Computed values

Ni2MnS6 (C2/m) by r2SCAN+rVV10 => formation energy relative to the convex hull 96 meV atom⁻¹, cohesive energy 4.00 eV per atom, density 3.82 g/cm^3
CsTaS3 (Pnma, #62) by r2SCAN+rVV10 => formation energy relative to the convex hull 0.0 meV atom⁻¹, cohesive energy 5.04 eV per atom, density 4.73 g/cm^3, formation energy with SOC -1.372 eV per atom
Sr8AuAs5 (I-4, #82) by r2SCAN+rVV10 => formation energy relative to the convex hull 0.0 meV atom⁻¹, cohesive energy 3.78 eV per atom, density 5.03 g/cm^3, formation energy with SOC -1.298 eV per atom
K2Pt(CO3)2 (C2/m, #12) by r²SCAN => formation energy relative to the convex hull 22 meV atom⁻¹, cohesive energy 5.12 eV per atom, density 4.17 g/cm^3, formation energy with SOC -1.514 eV per atom
KUSe2Cl (P21/m) by r2SCAN+rVV10 => formation energy relative to the convex hull 49 meV atom⁻¹, cohesive energy 4.51 eV per atom, density 4.96 g/cm^3, formation energy with SOC -1.775 eV per atom
FeAlO3 (Pna21) by r2SCAN+U => formation energy relative to the convex hull 21 meV atom⁻¹, density 4.39 g/cm^3
CsMgSbTe3 (Cmc21, #36) by r2SCAN+rVV10 => formation energy relative to the convex hull 18 meV atom⁻¹, cohesive energy 2.93 eV per atom, density 4.93 g/cm^3, formation energy with SOC -0.768 eV per atom
Rb3LaCe2S6 (C2/m, #12) by r2SCAN+rVV10 => formation energy relative to the convex hull 0.0 meV atom⁻¹, cohesive energy 4.97 eV per atom, density 4.02 g/cm^3
Ruddlesden–Popper potassium tetrafluoronickelate by r2SCAN+U => formation energy relative to the convex hull 0.0 meV atom⁻¹, density 3.37 g/cm^3
calcium orthotellurate (Ca3TeO6) (R3, #146) by r²SCAN => formation energy relative to the convex hull 32 meV atom⁻¹, cohesive energy 5.14 eV per atom, density 4.27 g/cm^3, formation energy with SOC -2.581 eV per atom
Dy2Mo3O10(SeO3)2·H2O (P21/m, #11) by r²SCAN (remark: 4f levels left out) => formation energy relative to the convex hull 0.0 meV atom⁻¹, density 5.11 g/cm^3
Sr2CaCu2O4Cl2 (I4/mmm) by r²SCAN => formation energy relative to the convex hull 4 meV atom⁻¹, cohesive energy 4.74 eV per atom, density 4.67 g/cm^3
LiLaRuH6 (P3m1, #156) by r²SCAN => formation energy relative to the convex hull 61 meV atom⁻¹, cohesive energy 3.41 eV per atom, density 4.72 g/cm^3
KNd(CO3)2 (Pmn21) by r²SCAN (remark: 4f levels left out) => formation energy relative to the convex hull 0.0 meV atom⁻¹, density 3.73 g/cm^3
NbOICl2 (C2, #5) by r2SCAN+rVV10 => formation energy relative to the convex hull 0.0 meV atom⁻¹, cohesive energy 4.46 eV per atom, density 3.96 g/cm^3, formation energy with SOC -1.721 eV per atom
CuZnW2O8 (P1, #1) by r²SCAN => formation energy relative to the convex hull 8 meV atom⁻¹, cohesive energy 5.63 eV per atom, density 7.83 g/cm^3, formation energy with SOC -1.953 eV per atom
Zn3Fe9(PO4)8 (P-1, #2) by r2SCAN+U => formation energy relative to the convex hull 6 meV atom⁻¹, density 4.03 g/cm^3
C12H12EuNaO12 (C2221, #20) by r2SCAN+rVV10 => formation energy relative to the convex hull 141 meV atom⁻¹, cohesive energy 5.10 eV per atom, density 2.24 g/cm^3
K2TlSmI6 (R3, #146) by r2SCAN+rVV10 (remark: 4f levels left out) => formation energy relative to the convex hull 53 meV atom⁻¹, density 4.28 g/cm^3, formation energy with SOC -1.416 eV per atom
NaLiNi2F6 (R3, #146) by r2SCAN+U => formation energy relative to the convex hull 28 meV atom⁻¹, density 3.97 g/cm^3
NaScVBr6 (P-31c) by r2SCAN+U+rVV10 => formation energy relative to the convex hull 14 meV atom⁻¹, density 3.96 g/cm^3
C7H15B10CoS2 (P-1, #2) by r2SCAN+rVV10 => formation energy relative to the convex hull 202 meV atom⁻¹, cohesive energy 4.72 eV per atom, density 1.56 g/cm^3
Cu2MnGeTe2S2 (C2, #5) by r²SCAN => formation energy relative to the convex hull 69 meV atom⁻¹, cohesive energy 3.55 eV per atom, density 5.16 g/cm^3, formation energy with SOC -0.378 eV per atom
Na2TlGaBr4 (P2/m, #10) by r2SCAN+rVV10 => formation energy relative to the convex hull 84 meV atom⁻¹, cohesive energy 2.93 eV per atom, density 4.52 g/cm^3, formation energy with SOC -1.205 eV per atom